1. GeSiO4 (P21): PET-OMat-S (machine-learned potential) unit cell volume 185.6 Å³, number of formula units Z 2
2. In2Ga3N5 (R3m): HSE unit cell volume (hexagonal axes) 389.2 Å³, number of atoms in the cell 30
3. CsMo20Sb8P16 (P-6m2): r2SCAN+rVV10 unit cell volume 857.7 Å³, number of atoms in the cell 45
4. AlGa2MgBa (I-4m2): HSE unit cell volume 239.8 Å³, number of formula units Z 2
5. AlGaCd2 (C2/m): r²SCAN unit cell volume 157.8 Å³, number of formula units Z 2
6. BaHgSbH (P4/nmm): PET-MAD-S 1.6 (machine-learned potential) unit cell volume (Z = 2) 200.2 Å³
7. TaMo6 (Fmmm): PET-MAD-S 1.6 (machine-learned potential) unit cell volume (28 atoms) 449.9 Å³
8. InAu2Sb (R-3m): r²SCAN unit cell volume (hexagonal axes, Z = 3) 275.4 Å³
9. BiTl4Na4Cs4Sb3 (R3m): PET-OMat-S (machine-learned potential) unit cell volume (hexagonal axes) 2027 Å³, number of atoms in the cell 48, volume per atom 42.24 Å³
10. Al4Zr2Y (I4/mmm): MACE-MPA-0 (machine-learned potential) unit cell volume (14 atoms) 283.5 Å³
11. Al2ScSi2 (P-3m1): HSE unit cell volume 91.82 Å³, number of formula units Z 1, volume per atom 18.36 Å³
12. Hg2OTe (I-42d): r2SCAN+D3(BJ) unit cell volume (Z = 4) 393.1 Å³
13. Ge3C5 (P-43m): GFN1-xTB (tight binding) unit cell volume 82.85 Å³, number of formula units Z 1
14. Al2Th (Fd-3m): r²SCAN unit cell volume (24 atoms) 519.1 Å³
15. Co3Sr3O8 (Cm): r2SCAN+U unit cell volume 697.2 Å³, number of atoms in the cell 56
16. GaAlAsSb (P3m1): MACE-MPA-0 (machine-learned potential) unit cell volume 105.6 Å³, number of formula units Z 1, volume per atom 26.41 Å³
17. VYO4 (I41/amd): r²SCAN unit cell volume 320.1 Å³, number of formula units Z 4
18. Au4CaSr (P6/mmm): r²SCAN unit cell volume (6 atoms) 144.1 Å³
19. Ga2Mn3V3N2 (P-4m2): MACE-MPA-0 (machine-learned potential) unit cell volume (Z = 1) 119.6 Å³, volume per atom 11.96 Å³
20. VGe2 (I4/mmm): PET-OMat-S (machine-learned potential) unit cell volume (6 atoms) 89.52 Å³, volume per atom 14.92 Å³
21. GeSi3O8 (P3): GGA-PBEsol unit cell volume 195.8 Å³, number of atoms in the cell 12, volume per atom 16.32 Å³
22. PdMoSi2 (P4/mmm): r2SCAN+SOC unit cell volume 55.61 Å³, number of formula units Z 1
23. Co4YCaGe4 (P4/mmm): r²SCAN unit cell volume (10 atoms) 159.0 Å³
24. Ti3ZrN4 (P4/mmm): r²SCAN unit cell volume 81.96 Å³, number of atoms in the cell 8
25. Ag2RaGeS4 (I-42m): r²SCAN unit cell volume 391.5 Å³, number of formula units Z 2
26. In2Sn (Fm-3m): LDA unit cell volume 350.8 Å³, number of atoms in the cell 12
27. Cd3Zn5S6Se2 (P3m1): PET-MAD-S 1.6 (machine-learned potential) unit cell volume 358.8 Å³, number of atoms in the cell 16
28. C9H11NO3 (P1): r2SCAN+D3(BJ) unit cell volume (Z = 1) 214.8 Å³
29. NbTaN2 (P-6m2): GGA-PBEsol unit cell volume 42.61 Å³, number of atoms in the cell 4
30. Mn2SrO3 (Cmmm): GGA-PBEsol unit cell volume 156.6 Å³, number of formula units Z 2
31. LiRuRhSn (F-43m): r2SCAN+rVV10 unit cell volume 231.2 Å³, number of atoms in the cell 16, volume per atom 14.45 Å³
32. SnBa5S6 (C2/m): GGA-PBEsol unit cell volume (Z = 2) 730.5 Å³